With DFT-r2SCAN, we obtain for Ti4V9Al11 [No. 65] an energy above hull of 93 meV/atom, a cohesive energy of 4.46 eV/atom, a states at Fermi level of 0.55 per eV per atom, an unenhanced Sommerfeld coefficient of 31.0 mJ/(mol K²) and a density of 4.34 g/cm³.
Calculations on Zr3Rh2AuAl3 [No. 189] with DFT-r2SCAN yield an energy above hull of 43 meV/atom, a cohesive energy of 5.51 eV/atom, a states at Fermi level of 0.23 per eV per atom, an unenhanced Sommerfeld coefficient of 4.95 mJ/(mol K²), a density of 7.92 g/cm³ and a formation energy with spin-orbit coupling of -0.842 eV/atom.